First-principles data

With optB88-vdW, we obtain for platinum indium fluoride (PtInF₆) (space group No. 12) a unit cell volume of 228.8 Å³, a number of atoms in the cell of 16 and a volume per atom of 14.30 Å³.

With MACE-MPA-0 (machine-learned potential), we obtain for zinc aluminum bismuth oxide (Zn₂AlBiO₆) (space group No. 146) a unit cell volume (hexagonal axes) of 334.9 Å³, a number of formula units Z of 3 and a volume per atom of 11.16 Å³.

With hybrid DFT (HSE06), we obtain for Al4 As1 In1 Sb4 (space group No. 160) a unit cell volume (hexagonal axes) of 872.7 Å³, a number of formula units Z of 3 and a volume per atom of 29.09 Å³.

Calculations on Cr1 O1 Te2 Y1 (space group No. 12) with DFT (r2SCAN) yield a unit cell volume (Z = 4) of 432.2 Å³ and a volume per atom of 21.61 Å³.